Simulation summary

Q: What does r²SCAN+rVV10 give for AsSeI (P2₁/c) (at 600 K)?
A: The ω at 50% κph accumulation is 30 1/cm and the ω at 90% κph accumulation is 69 1/cm.

Task: estimate the r²SCAN+rVV10 result for Ba₃Mg₂Cu₂Sb₄ (P3̄m1) (at 300 K).
Answer: ω at 50% κph accumulation 50 1/cm and ω at 90% κph accumulation 98 1/cm

Q: What does r2SCAN meta-GGA give for Mg₂ZnP₂ (P3m1) (at 300 K)?
A: The ω at 50% κph accumulation is 67 1/cm and the ω at 90% κph accumulation is 179 1/cm.

Task: estimate the r2SCAN meta-GGA result for green phase Y211 (at 300 K).
Answer: ω at 50% κph accumulation 55 1/cm and ω at 90% κph accumulation 196 1/cm

Q: What does r²SCAN+U give for MgFeAlO₄ (P4₁22) (at 300 K)?
A: The ω at 50% κph accumulation is 82 1/cm and the ω at 90% κph accumulation is 147 1/cm.

Q: What does r2SCAN meta-GGA give for zinc fluoride (Pbcn) (at 300 K)?
A: The ω at 50% κph accumulation is 69 1/cm and the ω at 90% κph accumulation is 219 1/cm.

Task: estimate the r²SCAN+rVV10 result for cesium tetrachloropalladate(II) (P4/mmm) (at 300 K).
Answer: ω at 50% κph accumulation 24 1/cm and ω at 90% κph accumulation 53 1/cm

Task: estimate the r²SCAN+rVV10 result for AgAlP₂S₆ (C2) (at 300 K).
Answer: ω at 50% κph accumulation 39 1/cm and ω at 90% κph accumulation 150 1/cm

Q: What does r2SCAN meta-GGA give for Sr₅Si₂N₆ (C2/c) (at 600 K)?
A: The ω at 50% κph accumulation is 81 1/cm and the ω at 90% κph accumulation is 566 1/cm.

Q: What does r2SCAN meta-GGA give for Sr2ScAlO5 (Ima2) (at 300 K)?
A: The ω at 50% κph accumulation is 69 1/cm and the ω at 90% κph accumulation is 401 1/cm.

Task: estimate the r²SCAN+rVV10 result for AsP3 (Pm) (at 600 K).
Answer: ω at 50% κph accumulation 100 1/cm and ω at 90% κph accumulation 209 1/cm

Q: What does r²SCAN+U give for Ag₂FeScO₄ (P3̄m1) (at 300 K)?
A: The ω at 50% κph accumulation is 88 1/cm and the ω at 90% κph accumulation is 250 1/cm.

Task: estimate the r²SCAN+rVV10 result for HfSnS₄ (P2/m) (at 300 K).
Answer: ω at 50% κph accumulation 36 1/cm and ω at 90% κph accumulation 108 1/cm

Q: What does r2SCAN meta-GGA give for Bi2CdGeO6 (Pbcn) (at 300 K)?
A: The ω at 50% κph accumulation is 51 1/cm and the ω at 90% κph accumulation is 424 1/cm.

Q: What does r²SCAN+rVV10 give for α-titanium nitride bromide (Pmmn) (at 600 K)?
A: The ω at 50% κph accumulation is 83 1/cm and the ω at 90% κph accumulation is 504 1/cm.

Q: What does r2SCAN meta-GGA give for NaY₃SiS₇ (P6₃) (at 600 K)?
A: The ω at 50% κph accumulation is 47 1/cm and the ω at 90% κph accumulation is 140 1/cm.